According to r²SCAN+rVV10, KNa3U2Se6 [C2/m, #12] has a largest local spin moment inside an integration sphere of 1.96 μB.
According to DFT (r2SCAN), cubic perovskite AgMgF3 has a calculated minimum direct band gap of 3.31 eV.
According to r²SCAN+rVV10, C9H6O8Pb2 [P-1, #2] has an elastic constant C44 of 23.6 GPa, an elastic constant C55 of 12.7 GPa, an elastic constant C66 of 16.0 GPa, an elastic constant C14 of -5.5 GPa, an elastic constant C15 of -3.4 GPa and an elastic constant C16 of 1.5 GPa.
At the DFT (r2SCAN) level, Ti2FeCoSb2 [P-4m2, #115] shows a magnetic moment of 0.00 μB per atom.
At the PET-MAD-S 1.6 (machine-learned potential) level, the (100) surface of Ra2TeF2 [I4/mmm] (6.6 Å film) shows a surface energy of 0.77 J/m2.
At the hybrid DFT (HSE06) level, RbVF4·2H2O [C2/c] shows a max. abs. magnetic moment per V atom (within atomic spheres) of 1.52 μB.
At the r²SCAN+rVV10 level, amorphous 63SnO2·24Ga2O3·13In2O3 (remark: a learned potential made the glass) shows a volumetric mass density of 6.276 g/cm^3, an E of 122 GPa, a mean cation coordination number of 5.45, an average bond length of 2.034 Å and a formation energy of -1.83 eV atom⁻¹.
At the r²SCAN+rVV10 level, a P4/nmm LaCuOS(001)/I4/mmm Ca4P2O(001) junction shows an ideal work of separation of 1.77 J/m2, a shortest interatomic distance across the interface of 2.18 Å and an interface dipole potential of 0.98 eV.